Calculated properties

Q: What does DFT (r2SCAN) give for SrAl2Sn2 in P-3m1?
A: The ΔH$_f$ is -0.32 eV atom⁻¹.

Q: What does r²SCAN+D3(BJ) give for orthorhombic AlB$_5$N$_3$P$_3$ in Amm2?
A: The calculated E$_g$ (direct) is 0.794 eV.

Q: What does DFT (r2SCAN) give for rhombohedral Gd$_2$Cu$_{10}$P$_7$ in R$\bar{3}$m (remark: the magnetic order is undecided)?
A: The net magnetic moment μ is 0.00 μ_B/atom.

Task: estimate the DFT-PBEsol result for half-Heusler HfPdSn.
Answer: calculated E$_g$ (direct) 1.276 eV

Q: What does hybrid DFT (HSE06) give for monoclinic CsPb$_2$GaO$_6$ in C2/m?
A: The calculated minimum direct band gap is 3.02 eV.

Experimentally, CsDyZnTe3 (Cmcm) has a density of 5.803 g/cm³ (orthorhombic, 153 K, calculated from X-ray cell).
Task: estimate the DFT-PBE result for orthorhombic CsDyZnTe$_3$ in Cmcm.
Answer: ρ 5.47 g/cc and decomposition energy ΔE$_d$ (compound minus competing phases) -25 meV atom⁻¹

Q: What does r²SCAN+rVV10 give for PF3·H2O in P21?
A: The ρ is 2.09 g/cc, the decomposition energy ΔE$_d$ (compound minus competing phases) is 96 meV atom⁻¹ and the E$_{coh}$ is 3.84 eV atom⁻¹.

Task: estimate the DFT (LDA) result for hexagonal CaScGeH in P$\bar{6}$m2.
Answer: Debye characteristic temperature from elastic data 354.5 K